First-principles data

Compound, Symmetry, Functional, D_calc [g/cm³], Cohesion energy [eV/atom]
barium palladium bromide BaPdBr₆, R3̄, r2SCAN, 4.94, 2.88